monoclinic LaAsO₃ (P2₁/m); DFT-r2SCAN; hole effective mass at 23 degrees from the crystallographic a direction: 0.68 m_e; effective mass of holes at 23° to the ab-plane normal: 1.4 m_e; mh* (∥ b): 9.6 m_e
orthorhombic CoB(110) grown on tetragonal SrHBr(001); r2SCAN+rVV10 (remark: this method failed a lab check: work of separation); ideal work of separation (W_sep): 0.48 J/m2
monoclinic C₁₄H₁₈BrNO₄S (P2₁); r2SCAN+rVV10; S NQCC (absolute value): 10.6 MHz; maximum sulfur nuclear quadrupole resonance (NQR) frequency: 5.35 MHz; principal component of the electric field gradient at the bromine site: 67.7 ×10²¹ V/m²; Br-site field-gradient asymmetry parameter: 0.04; Br NQCC (absolute value): 505 MHz; maximum bromine nuclear quadrupole resonance (NQR) frequency: 253 MHz
rhombohedral Zr₂VMn₃ (R3̄m); r2SCAN with spin–orbit coupling; MCA constant: -0.74 MJ/m³; MAE: -0.12 meV per magnetic atom; spin contribution to the magnetization: 0.48 T